Calculated properties

According to HSE06, B occupying the Si site at the junction of C49 TiSi2(131) with Si(111) (1.3×10¹⁴ cm⁻²) (remark: another sort of site lies lower; an idealized interface; the same calculation in r2SCAN failed its lab check) has a segregation energy (from the interior of Si) of -0.74 eV, a segregation energy (from the interior of C49-TiSi2) of -0.02 eV, a partition energy (inside C49-TiSi2 less inside Si) of -0.73 eV and a shift of the electron barrier (doped less clean) of 0.05 eV. At the HSE06 level, InAs on (001) GaSb with Be substitution for Ga at the interface (1.33×10¹⁴ cm⁻²) shows a segregation energy (from the interior of GaSb) of -0.04 eV. According to HSE06, N in place of Ge or Si at the interface of Si0.5Ge0.5 on Si(110) (1.19×10¹⁴ per cm²) (remark: another sort of site lies lower; the alloy is an ordered stand-in) has a segregation energy (from the interior of Si) of -0.10 eV, a segregation energy (from the interior of Si0.5Ge0.5) of 0.01 eV, a partition energy (inside Si0.5Ge0.5 less inside Si) of -0.11 eV and a shift of the band offsets (Si0.5Ge0.5 less Si) of -0.01 eV. At the r2SCAN level, Zn substituting for Ga at the As-terminated ErAs(001)/GaAs(001) interface (1.56×10¹⁴ cm⁻²) (remark: an idealized interface; this method failed its lab check on Si and Ge) shows a segregation energy (from the interior of GaAs) of -0.06 eV. According to r2SCAN, Sb_Si at the TiSi(001)/Si(111) interface (1.95×10¹⁴ cm⁻²) (remark: the contact is strongly strained; an idealized interface; this method failed its lab check) has a segregation energy (from the interior of Si) of -0.96 eV, a segregation energy (from the interior of TiSi) of -1.05 eV and a partition energy (inside TiSi less inside Si) of 0.09 eV. According to HSE06, interstitial Na at the GaAs/Ge(001) interface (1.55×10¹⁴ cm⁻²) has a segregation energy (from the interior of Ge) of -0.06 eV, a segregation energy (from the interior of GaAs) of -0.18 eV and a partition energy (inside GaAs less inside Ge) of 0.12 eV. According to r2SCAN, S_Ge at the NiGe(212)/Ge(001) interface (1.55×10¹⁴ cm⁻²) (remark: a nearly equal site gives another shift; the contact is strongly strained; the reference site may not be converged; an idealized interface; this method failed its lab check) has a segregation energy (from the interior of Ge) of -1.73 eV, a segregation energy (from the interior of NiGe) of -0.43 eV and a partition energy (inside NiGe less inside Ge) of -1.30 eV. According to HSE06, S in place of Si at the interface of CoSi2(001) on Si(001), with half a plane of Co (1.69×10¹⁴ per cm²) (remark: another sort of site lies lower; the contact is strongly strained; a lone dopant may differ; an idealized interface; the same calculation in r2SCAN failed its lab check) has a segregation energy (from the interior of Si) of -1.77 eV, a segregation energy (from the interior of CoSi2) of -0.94 eV and a partition energy (inside CoSi2 less inside Si) of -0.83 eV. At the r2SCAN level, H_i at the TiC(111)/4H-SiC(0001) interface (0.76×10¹⁴ cm⁻²) (remark: a nearly equal site gives another shift; the reference site may not be converged; an idealized interface; this method failed its lab check on Si and Ge) shows a segregation energy (from the interior of 4H-SiC) of -2.25 eV and a segregation energy (from the interior of TiC) of -0.64 eV. At the r2SCAN level, Te_As at the NiAl(001)/GaAs(001) interface (1.56×10¹⁴ cm⁻²) (remark: the reference site may not be converged; a lone dopant may differ; an idealized interface; this method failed its lab check on Si and Ge) shows a segregation energy (from the interior of GaAs) of -1.16 eV. At the r2SCAN level, NiSi0.5Ge0.5(010)/Si0.5Ge0.5(001) interface with interstitial Cl (1.62×10¹⁴ cm⁻²) (remark: a lone dopant may differ; an idealized interface; this method failed its lab check) shows a segregation energy (from the interior of Si0.5Ge0.5) of -1.63 eV, a segregation energy (from the interior of NiSi0.5Ge0.5) of -2.78 eV, a partition energy (inside NiSi0.5Ge0.5 less inside Si0.5Ge0.5) of 1.15 eV and a shift of the electron barrier (doped less clean) of -0.15 eV. According to r2SCAN, Li as an interstitial at the interface of Si0.75Ge0.25 on Si(110) (1.19×10¹⁴ per cm²) (remark: the alloy is an ordered stand-in) has a segregation energy (from the interior of Si) of -0.06 eV, a segregation energy (from the interior of Si0.75Ge0.25) of 0.01 eV and a partition energy (inside Si0.75Ge0.25 less inside Si) of -0.07 eV. At the r2SCAN level, Sn_Si at the MoSi2(110)/Si(111) interface (1.95×10¹⁴ cm⁻²) (remark: a nearly equal site gives another shift; the contact is strongly strained; an idealized interface; this method failed its lab check) shows a segregation energy (from the interior of Si) of -0.49 eV, a segregation energy (from the interior of MoSi2) of -2.28 eV and a partition energy (inside MoSi2 less inside Si) of 1.79 eV. According to HSE06, interfacial La_Ni in NiSi(100)/Si(111) (1.3×10¹⁴ cm⁻²) (remark: another sort of site lies lower; the contact is strongly strained; an idealized interface; the same calculation in r2SCAN failed its lab check) has a segregation energy (from the interior of NiSi) of -2.43 eV. According to r2SCAN, the B-for-Ge or B-for-Si substitution at the heterointerface of SiO2 on (001)-oriented Si0.5Ge0.5 (1.62×10¹⁴ cm⁻²) (remark: an idealized interface; this method failed its lab check) has a segregation energy (from the interior of Si0.5Ge0.5) of -0.27 eV.